Computed values

According to r2SCAN+rVV10 with HSE06 band edges, the point defect V_Bi in rhombohedral Bi2Te3 (under the most favorable growth conditions for the defect) has a formation energy for EF in the middle of the band gap of 0.79 eV.

According to r2SCAN, Y2AgAu [P4/mmm] has an electric field gradient Vzz at Y of 1.25 ×10²¹ V/m², an Y-site field-gradient asymmetry parameter of 0.96, an electric field gradient Vzz at Ag of -1.99 ×10²¹ V/m² and an Ag-site field-gradient asymmetry parameter of 0.00.

At the r2SCAN+U level, fairfieldite (Ca2Mn(PO4)2·2H2O) (600 K) shows a phonon frequency below which 50% of the heat is carried of 76 cm^-1 and a phonon frequency below which 90% of the heat is carried of 236 cm^-1.

According to r2SCAN, RhPtIn4 [P4/mmm, #123] has an average volume of rhodium atoms by Bader partitioning of 22.3 Å3, an average volume of platinum atoms by Bader partitioning of 25.6 Å3 and an average volume of indium atoms by Bader partitioning of 20.2 Å3.

At the SCAN0 level, ScAlO3 [P21/m, #11] shows a computed bandgap of 7.8 eV.

According to r2SCAN+rVV10, Ba3Sn2S7 [P21/c, #14] has a mean on-site force constant Φii of Ba of 64 N/m, a mean on-site force constant Φii of Sn of 246 N/m and a mean on-site force constant Φii of S of 106 N/m.

At the Boltzmann equation in r2SCAN level, LaCuO2 [P63/mmc, #194] (temperature: 300, grain: 1000) shows an average κL at 300 K (BTE, r2SCAN) of 13.46 W m-1 K-1, a r2SCAN BTE phonon thermal conductivity κph in the direction of poorest heat conduction at 300 K of 12.30 W m-1 K-1, a κph anisotropy ratio (max/min, 300 K, r2SCAN-BTE) of 1.28, a r2SCAN Boltzmann-equation mean phonon linewidth relative to frequency at 300 K of 2.52 %, a wave-like tunneling fraction of the lattice thermal conductivity at 300 K from the Boltzmann transport equation with r2SCAN of 0.98 % and a r2SCAN-BTE mean phonon thermal conductivity κph at 300 K with 1000 nm grains of 10.78 W m-1 K-1.

At the r2SCAN level, a nearest-neighbor V_N–V_B pair in hexagonal BN (remark: the host may rearrange around v_B–v_N(+2); the host may rearrange around v_B–v_N(+1)) shows a double donor level (+2/+1) above Ev of -0.45 eV.

According to r2SCAN, LaYAgAu [F-43m, #216] (remark: metallic, and in good metals electrons carry most of the heat) has a K/G of 3.76, a speed of longitudinal sound waves of 3.36 km s⁻¹, a transverse sound velocity of 1.49 km s⁻¹, an average speed of sound of 1.68 km s⁻¹, a θD of 170 K and a minimum lattice thermal conductivity of 0.41 W m-1 K-1.

At the r2SCAN+rVV10 with HSE06 band edges level, the point defect As_Te in m-GaTe (most favourable growth environment for this defect, position 4i, (x, y, z) = (0.34, 0, 0.32)) shows a defect formation energy at the valence band maximum (q = 0) of 1.08 eV and a defect formation energy at the valence band maximum (q = -1) of 1.13 eV.

At the r2SCAN level, ZnGa2SnN4 [Pc, #7] (temperature: 300) shows a r2SCAN BTE lattice thermal conductivity along c at 300 K of 66.67 W m-1 K-1.

According to r2SCAN, Zn2HfO4 [P4122] has an ε∞ (r2SCAN) of 4.12.

At the r2SCAN level, Ta3Al2C [P4132] shows a ratio of the two largest principal plasma energies (smaller/larger) of 1, a total solar absorptance of a smooth, flat surface of 45 %, a light transmittance τv of a layer of thickness 200 nm under daylight illumination of 0.00 %, a −ε1/ε2 at 555 nm of 0.00, a reflectance (555 nm) of 53 % and a reflectivity difference ΔR between polarisations at λ = 555 nm of 0 points.

At the r2SCAN level, MgSn2O5 [Cmcm] (at 600 K) shows a κL of 4.9 W m-1 K-1, an isotope-pure lattice thermal conductivity (LTC) of 4.9 W m-1 K-1, a lattice thermal conductivity at a grain size of 100 nm of 3.3 W m-1 K-1, a lattice thermal diffusivity of 1.7 mm²/s, a volumetric heat capacity at constant volume of 2.94 MJ/(m³ K) and a heat-capacity-weighted anharmonic phonon linewidth as a percentage of frequency of 5.3.

According to r2SCAN+rVV10 with the gap of HSE06, with independent particles, Zn6GaAlSb4Te5 [P21, #4] (gap: HSE06, wavelength: 1550, height: 310) has a largest principal refractive index at 1550 nm of 3.16.

At the r2SCAN with HSE06 band edges level, the point defect Hf_i in m-HfO2 (remark: further charges may be stable) shows a transition level (+4/+3) above Ev of 3.16 eV, a transition level (+4/+3) below Ec of 2.53 eV, a triple donor level (+3/+2) above Ev of 3.85 eV, a triple donor level (+3/+2) below Ec of 1.84 eV, a double donor level (+2/+1) above Ev of 4.17 eV and a double donor level (+2/+1) below Ec of 1.51 eV.

At the r2SCAN + spin-orbit coupling level, LaAcCrN4 [P21/m, #11] shows an energy separation of the spin-split valence bands of 0.00 meV, a linear-in-k valence-band spin-splitting parameter of 0.00 eV Å, a CB spin splitting of 0.00 meV and a conduction-band spin-splitting coefficient α of 0.00 eV Å.

At the r2SCAN+rVV10 level, TlHfH2Cl8 [C2/m, #12] shows a ħω_p of 1.78 eV, a Fermi velocity vF (rms) of 4.79 ×10⁵ m/s, a ρ0λ product of 73.9 ×10⁻¹⁶ Ω m², an ωp,min of 0.10 eV, a largest intraband plasma frequency of 3.08 eV and a figure of merit ρλ along the optimal transport axis of 24.8 ×10⁻¹⁶ Ω m².

At the r2SCAN level, Ba8PdAg2Au [P2/m, #10] shows an elastic constant C44 of 8.1 GPa, an elastic constant C55 of 8.3 GPa, an elastic constant C66 of 6.3 GPa, an elastic constant C15 of 0.0 GPa, an elastic constant C25 of -1.0 GPa and an elastic constant C35 of 0.5 GPa.

According to HSE06, Cu diffusing interstitially in BAs [F-43m, #216] (zinc-blende, singly positive) has a barrier to long-range migration in three dimensions of 1.20 eV.

According to r2SCAN + spin-orbit coupling, Ag4Bi3InS8 [R-3m, #166] (remark: The undoped crystal's own electrons and holes change the coefficient by 10 μV/K or more up to 10²⁰ per cm³ at 300 K, up to 10²¹ at 600 K and up to 10²¹ at 900 K, and the second set's often at heavier doping and lower temperature too. Those values hang on the overlap, and on giving electrons and holes the same relaxation time. r2SCAN can close a real gap. HSE06 gives these bands a gap of 0.06 eV) has a S (undoped, 300 K) of 41 μV K⁻¹, a S (undoped, 600 K) of 50 μV K⁻¹ and a S (undoped, 900 K) of 51 μV K⁻¹.

At the r2SCAN level, Sc4Cu2AuZn [R-3m] shows a spectral width of the indefinite-permittivity range of 0.00 eV and a ⟨ε2^inter⟩ (800–2500 nm) of 22.

At the r2SCAN level, KLiF2 [P4/nmm] shows an energy above the hull (EAH) of 7 meV/atom, an E_coh of 4.09 eV per atom and a volumetric mass density of 2.66 g/cm3.

At the r2SCAN+rVV10 with HSE06 band edges level, the point defect Cd_In in CdInSbTe [R3m, #160] (under the most favorable growth conditions for the defect) shows a formation energy for EF in the middle of the band gap of 0.34 eV.